DFT results

r²SCAN run on Ac1 Al1 O8 V2 (P-3m1, No. 164) finished: V/N = 14.1 Å³ per atom